Computed values

Pb1 Sc4 Zn1 (P-6m2, no. 187) | DFT (PBEsol) | unit cell volume: 128.8 Å³ | number of formula units Z: 1
Si3 Sn1 (P2/m, no. 10) | GFN1-xTB (tight binding) | unit cell volume: 192.3 Å³ | number of formula units Z: 2